{"compound": "amorphous C43H32Si15B10 at 2.327 g/cm³", "method": "r2SCAN+rVV10", "remark": "a learned potential made the glass", "calculated pressure [GPa]": 7.2}
{"compound": "amorphous C61Si39 at 2.719 g/cm³", "method": "r2SCAN+rVV10", "remark": "a learned potential made the glass", "calculated pressure [GPa]": -6.3}
{"compound": "a-B0.768C0.085N0.146:H (18 at.% H, 1.759 g/cm3)", "method": "r2SCAN+rVV10", "remark": "a learned potential made the glass", "calculated pressure [GPa]": -1.3}